Simulation summary

| crystal | symmetry | functional | result |
|---|---|---|---|
| LaCeH2S2 | P-6m2 | DFT (r2SCAN) | site moments (Ce) 0.92 μB |
| PdPuOTe2 | P4/nmm | DFT (r2SCAN) | site moments (Pu) 4.10 μB; site moments (O) -0.05 μB |
| hollandite-type KCr4O8 | - | r2SCAN+U | site moments (Cr) 2.00 μB |
| CsPuIrO6 | C2/m | r2SCAN+U | site moments (Ir) -0.71 μB |
| SrCuMgF6 | C2/c | r2SCAN+U | site moments (Cu) 0.82 μB |
| KEuGeS4 | P21 | r2SCAN+rVV10 | site moments (Eu) 6.35 μB |
| Na2CdInO4 | P2/m | DFT (r2SCAN) | site moments (Cd) 0.11 μB |
| BaCaMoF7 | P21/c | r2SCAN+U | site moments (Mo) 1.73 μB |
| EuCrH5 | Pnma | DFT (r2SCAN) | site moments (Eu) 6.56 μB; site moments (Cr) -1.93 μB |
| LiBaVCl6 | P312 | r2SCAN+U+rVV10 | site moments (V) 1.76 μB |
| Ni8Pt6Al | P-1 | DFT (r2SCAN) | site moments (Al) -0.03 μB |
| Zr2TiV | Fm-3m | DFT (r2SCAN) | site moments (Zr) -0.23 μB; site moments (Ti) -1.55 μB; site moments (V) 2.54 μB |
| CsBaPuCl6 | P-31c | r2SCAN+rVV10 | site moments (Pu) 4.71 μB |
| C12H24CoN18O10 | P-1 | r2SCAN+rVV10 | site moments (Co) 2.60 μB |
| Rb2NaTiBr6 | C2/m | r2SCAN+U+rVV10 | site moments (Ti) 0.88 μB |
| LiAcCrH6 | P-6m2 | DFT (r2SCAN) | site moments (Cr) 1.98 μB |
| Sc4AuGeC2 | P-6m2 | DFT (r2SCAN) | site moments (Au) 0.03 μB |
| Pt2NiAl | Fm-3m | DFT (r2SCAN) | site moments (Pt) -0.03 μB; site moments (Ni) 0.53 μB |
| PaHSeI | R3m | r2SCAN+rVV10 | site moments (Pa) 0.75 μB; site moments (Se) -0.03 μB |
| Rh5PtGa4 | P4/mmm | DFT (r2SCAN) | site moments (Pt) 0.18 μB |
| Zr2AgAl3 | R-3m | DFT (r2SCAN) | site moments (Zr) 0.50 μB |
| RbPuO3(SeO3) | P1 | r2SCAN+U | site moments (Pu) 1.05 μB |
| CuRuTeO6 | C2/c | DFT (r2SCAN) | site moments (Cu) 0.60 μB; site moments (Ru) 1.21 μB |
| LaCe2I6 | P-1 | r2SCAN+rVV10 | site moments (La) -0.37 μB |